Computed values

When KNaNb2O6 (Pm) is calculated with r2SCAN, the unit cell volume is 127.3 Å³, the number of atoms in the cell is 10 and the volume per atom is 12.73 Å³. We ran r2SCAN+rVV10 on RbTeSe (Cm) and found that its unit-cell volume (Z = 4) is 470.6 Å³ and its volume per atom is 39.22 Å³. When ZrAl5C4 (P3m1) is calculated with LDA, the unit cell volume is 123.2 Å³ and the number of atoms in the cell is 10. When Ba2 La1 O6 Ta1 (R-3) is calculated with PW91, the unit cell volume (hexagonal axes, Z = 3) is 493.1 Å³. When Al1 N2 Y1 (C2/m) is calculated with r2SCAN, the cell volume (16 atoms) is 188.4 Å³ and the volume per atom is 11.78 Å³. We ran r2SCAN+U on F10 O1 Sr2 V2 (Cmce) and found that its unit cell volume is 1638 Å³ and its number of atoms in the cell is 120. We ran PET-OMAD-S (machine-learned potential) on LaMo2Si2C (P4/mmm) and found that its volume of the conventional unit cell is 95.98 Å³ and its number of formula units Z is 1. We ran optB86b-vdW on Cl6 Mo1 (P-31m) and found that its volume of the unit cell is 169.6 Å³ and its number of formula units Z is 1. When titanium disulfide (P6₃mc) is calculated with PBE+D3(BJ), the cell volume V is 110.7 Å³ and the number of formula units Z is 2. When La2BiTe (I41/amd) is calculated with PET-MAD-S 1.6 (machine-learned potential), the unit cell volume is 567.2 Å³ and the number of formula units Z is 4. We ran r2SCAN on NbAlB (Cmcm) and found that its cell volume V is 151.6 Å³, its number of atoms in the cell is 12 and its volume per atom is 12.63 Å³. When lithium pyrophosphate (P-1) is calculated with r2SCAN, the unit cell volume is 283.1 Å³, the number of atoms in the cell is 26 and the volume per atom is 10.89 Å³. We ran PET-MAD-S 1.6 (machine-learned potential) on Ca1 Sr2 (I4/mmm) and found that its conventional cell volume (Z = 2) is 312.6 Å³. When In1 Lu1 Mg1 Sc1 (F-43m) is calculated with r2SCAN+rVV10, the volume of the unit cell (Z = 4) is 373.0 Å³. When Ba1 S4 Sb1 Y1 (Pnma) is calculated with HSEsol, the unit cell volume is 710.9 Å³ and the number of atoms in the cell is 28. When InB5P6 (R3) is calculated with GFN1-xTB (tight binding), the cell volume V (hexagonal axes) is 506.6 Å³, the number of formula units Z is 3 and the volume per atom is 14.07 Å³.